scheelite-type KO4Tc (001) surface by r2SCAN+rVV10 (remark: about 1.1 eV less on a face of like energy) -> surface electron affinity χ from a semilocal functional 4.28 eV, surface ionization energy (IE) calculated with a semilocal XC functional 7.93 eV
Ga2GeN4Zn (110) surface (space group I-42m) by r2SCAN+rVV10 -> surface electron affinity χ from a semilocal functional 4.11 eV, surface ionization energy (IE) calculated with a semilocal XC functional 6.18 eV